C₆H₈O₄Zn (P-1, #2) was studied in r2SCAN+rVV10, where its m_e* equals 4.60 m_0. Within r2SCAN+U and HSE06, FeB4O7 (P21/m) is found to have a band center of the strongest IR absorption of 1139 cm^-1, an intensity of the strongest IR band of 1811 km/mol, a total intensity of the IR-active modes of 12119 km/mol and a highest infrared-active longitudinal optical mode frequency of 1355 cm^-1. Within r2SCAN+rVV10, NaCl-type TbTe (100) on a δ-Ni₂Si (001) substrate is found to have an ideal work of separation of 1.93 J/m², a shortest nearest-neighbor distance across the interface of 2.57 angstrom and a work function difference (TbTe minus Ni₂Si) of -1.29 eV. Within r2SCAN+rVV10 with HSE06 band edges, cubic InAs (100)/tetragonal AlInAs₂ (001) [zincblende (100)], coincidence cell 4 (remark: not checked against measurements) is found to have a VBO (InAs − AlInAs₂) of 0.18 eV and a CBO (InAs − AlInAs₂) of -0.92 eV. NaIrS₂(11-20) (P-3m1, #164) (9.1 Å film) was studied in hybrid DFT (HSE06), where its calculated minimum direct band gap equals 1.246 eV. Within r2SCAN with spin–orbit coupling, rhombohedral CaC₆ (remark: The undoped crystal's own electrons and holes change the coefficient by 10 μV/K or more up to 10²¹ per cm³ at 300 K, up to 10²¹ at 600 K and up to 10²¹ at 900 K, and the second set's often at heavier doping and lower temperature too. Those values, of which some even have their sign reversed, hang on the overlap, and on giving electrons and holes the same relaxation time. r2SCAN can close a real gap. HSE06 gives these bands no gap) is found to have an intrinsic a-axis conductivity normalised by the relaxation time τ at room temperature of 990 ×10¹⁸ per Ω m s, an intrinsic a-axis conductivity normalised by the relaxation time τ at 600 K of 990 ×10¹⁸ per Ω m s, an intrinsic a-axis conductivity normalised by the relaxation time τ at 900 K of 980 ×10¹⁸ per Ω m s, an intrinsic electrical conductivity in the c direction divided by the relaxation time at room temperature of 240 ×10¹⁸ per Ω m s, an intrinsic electrical conductivity in the c direction divided by the relaxation time at 600 K of 240 ×10¹⁸ per Ω m s and an intrinsic electrical conductivity in the c direction divided by the relaxation time at 900 K of 240 ×10¹⁸ per Ω m s. Within DFT (r2SCAN), BaZn₂(BO₃)₂ (P2₁2₁2₁, #19) (at 300 K) is found to have a C_V of 2.22 MJ/(m³ K). Within hybrid DFT (HSE06), Sn2SiS4 (Cm) is found to have a formation enthalpy of -0.51 eV per atom. AuGaS2 (R-3m) was studied in hybrid DFT (HSE06), where its calculated E_gap equals 1.56 eV. Within DFT (r2SCAN), the (100) surface of DyNiSb2 (P4/nmm) (ending in DyNiSb2 over DyNiSb2) is found to have a workfunction of 4.15 eV. ordered GaTe₀.₁₂₅Se₀.₈₇₅ (P3m1, #156) (-1.5% uniaxial strain along [11-20]) was studied in r2SCAN+D3(BJ), where its ⟨ε_⊥⟩ equals 0.316 %. Within DFT (r2SCAN), Be₄TeO₇ (P6₃mc, #186) (temperature: 300) is found to have a largest principal value of the r2SCAN BTE lattice thermal conductivity tensor at room temperature of 59.30 W/m·K, a κ_L (avg., isotopically pure, 300 K, r2SCAN-BTE) of 60.26 W/m·K, a relative weight of four-phonon processes in the scattering of heat-conducting phonons at room temperature (r2SCAN Boltzmann transport) of 2.0 %, a MFP below which phonons contribute 50% of κ_lat at room temperature (r²SCAN, BTE) of 215.2 nm, a lattice thermal conductivity κ_a at room temperature from r2SCAN BTE calculations of 59.30 W/m·K and a κ_ph(300 K) parallel to b from the Peierls–Boltzmann equation at the r²SCAN level of 59.30 W/m·K. Within PET-OMat-S (machine-learned potential), CaBe₂P₂ (P-3m1, #164) is found to have a formation enthalpy of -0.75 eV per atom. CeNbN₃ (P2₁/m, #11) was studied in DFT (r2SCAN), where its atomic volume equals 15.6 Å^3/atom. K₃Tb₂TmSe₆ (C2/m, #12) was studied in hybrid DFT (HSE06) (remark: 4f levels left out), where its calculated min. direct gap equals 3.26 eV. ScMnGe₂ (Immm, #71) was studied in DFT (r2SCAN), where its atomic volume equals 16.9 Å^3/atom.